Calculated properties

cubic HfO$_2$(110)/cubic SiGe(110) interface by r2SCAN+rVV10 with HSE06 band edges -> valence band step from SiGe to HfO$_2$ -3.66 eV, conduction band step from SiGe to HfO$_2$ 0.760 eV
KLi2BO3 in Pnma, electrons by HSE06 + SOC -> Seebeck coefficient at 600 K and a carrier concentration of 1e+18 cm⁻³ -513 μV K⁻¹, Seebeck coefficient at 600 K and a carrier concentration of 1e+19 cm⁻³ -317 μV K⁻¹, Seebeck coefficient at 600 K and a carrier concentration of 1e+20 cm⁻³ -138 μV K⁻¹
cesium scandium titanium selenide (Cs$_2$Sc$_2$TiSe$_6$) in C2/m, #12 by r2SCAN+rVV10 shifted to the HSE06 gap -> calculated optical absorption onset relative to E$_g$ 0.35 eV, direct-transition absorption onset at α = 10 × 10⁴ cm⁻¹ 1.86 eV, absorption coefficient at 589 nm from direct transitions 12 per μm, ideal solar cell efficiency η (thickness L = 0.5 μm, direct absorption) 21.4 %
SrPd$_2$SnBi intermetallic in P4/nmm, #129 by r²SCAN -> electronic density of states N(E$_F$) with SO coupling 0.52 per eV per atom
silver cadmium vanadium telluride (Ag$_2$CdVTe$_4$) in I$\bar{4}$2m, #121 by r²SCAN -> lowest zone-center optical phonon frequency (negative if imaginary) 32.73 cm⁻¹
ordered Mg$_{0.2}$Zn$_{0.8}$S in P3m1, #156, evaluated at temperature T = 600 K by r²SCAN -> lattice contribution to the thermal conductivity parallel to a 9.8 W m⁻¹ K⁻¹, lattice thermal conductivity κ$_l$ in the b direction 9.8 W m⁻¹ K⁻¹, κ$_{lat}$ (c axis) 5.9 W m⁻¹ K⁻¹
SrSc(BO$_3$)$_2$ in R$\bar{3}$, #148 by r²SCAN -> unscreened free-carrier plasma energy ħω_p 0.78 eV, minimum unscreened plasma energy over polarizations 0.42 eV, lowest plasmon energy ħω_pl 0.52 eV, optical transparency window width ΔE above the plasmon 0.04 eV, opaque-surface solar absorptance α$_{sol}$ 89 %, daylight transmittance of a 10 nm film 95 %
bismuth titanium oxide (Bi$_4$Ti$_3$O$_{12}$) in Pc, #7, Pb$_{\mathrm{Bi}}$ center, 2a site (0.45, 0.25, 0.74), most favorable growth conditions for the defect by r2SCAN with HSE06 band edges -> formation energy (charge +1, Fermi level at VBM) -0.18 eV, formation energy (charge 0, Fermi level at VBM) 1.12 eV, formation energy (charge -1, Fermi level at VBM) 1.98 eV
Cd$_2$Si$_2$AsP$_3$ in C2, #5, O$_{\mathrm{P}}$ center, Wyckoff site 4c, atomic coordinates 0.25, 0.24, 0.3 by r2SCAN with HSE06 band edges -> ZPL energy for hole capture by the -1 charge state 1.36 eV, lattice relaxation energy for hole capture by the -1 charge state 0.69 eV, average phonon energy ⟨ħω⟩ for hole trapping at a defect of charge -1 25 meV, classical nonradiative hole-trapping barrier (defect charge -1 before capture) 0.16 eV, PL peak position for radiative hole capture by the -1 charge state 0.67 eV, PL band width W(300 K) for hole capture by the -1 state 0.46 eV
MgZnTe2 in P-4m2 by HSE -> magnetic moment per atom 0.00 Bohr magnetons per atom
BaZn$_3$Al$_2$ intermetallic in P6/mmm, #191, (20$\bar{2}$1) facet by r2SCAN+rVV10 -> surface energy σ 0.81 J/m2
scandium iron carbide (ScFeC$_2$) in P4/nmm, #129 by r²SCAN -> magnetic moment per atom 0.00 Bohr magnetons per atom
Sc$_2$S$_2$Te in Immm, #71, (001) plane strained biaxially by +3%, remaining dimensions unchanged by r²SCAN -> electron effective mass 0.90 m0
RbCmSe$_4$ in P4/nbm, #125 by r2SCAN+rVV10 -> E$_{hull}$ 0.0 meV/atom, cohesive energy 3.95 eV/atom, mass density 6.32 g cm⁻³, net magnetisation 0.00 μB per formula unit, DFT+SOC formation energy -1.303 eV/atom
Cu2ZnTeO6 in C2/c by r2SCAN+U -> magnetic moment per atom 0.00 Bohr magnetons per atom
LiH$_2$SeI in Pmma, #51 by HSE -> calculated bandgap 4.26 eV
KNH$_2$ in P2$_1$/m, #11 by r2SCAN+rVV10 -> modulus of rigidity (G) 11.8 GPa, Young's modulus E 29.8 GPa, Poisson's ratio ν 0.26, mass density 1.80 g cm⁻³, inverse volume compressibility 20.9 GPa, A^U 1.2 [experiment: density = 1.65 g/cm³]
BaAg4In in F-43m by r²SCAN -> In 5p electron count per atom (filled states) 2.8, centroid of the occupied In 5p PDOS (E$_F$ = 0) -1.80 eV
ScNi2RhB in P4/mmm by r²SCAN -> mean ε2 over 800–2500 nm (interband only, no Drude term) 22
lead iron iodide (PbFe$_2$I$_6$) in C2/m, #12 by rVV10 -> mean atomic volume 36.0 Å³ per atom
titanium germanide (TiGe) in Pnma, #62 by r²SCAN -> imaginary part of the dielectric constant due to interband transitions at 0.5 eV 72, imaginary part of the dielectric constant due to interband transitions at 0.75 eV 50, imaginary part of the dielectric constant due to interband transitions at 1 eV 37, imaginary part of the dielectric constant due to interband transitions at 1.25 eV 32, imaginary part of the dielectric constant due to interband transitions at 1.5 eV 23, imaginary part of the dielectric constant due to interband transitions at 2 eV 18
ordered crystalline InGaZnO$_4$, Fe$_{\mathrm{i}}$ diffusion, +2 charge state, unpaired electrons: 4 by r²SCAN (remark: this method missed its lab check) -> migration barrier along [0 1 0] 0.64 eV
platinum telluride (Pt$_3$Te$_2$) in Cmcm, #63 by r2SCAN+rVV10 -> K$_0$ 130 GPa
hexagonal RbZnF$_3$ in P6$_3$/mmc, #194 by r²SCAN -> mean on-site interatomic force constant (IFC) for Rb 48 N/m, mean on-site interatomic force constant (IFC) for Zn 173 N/m, mean on-site interatomic force constant (IFC) for F 84 N/m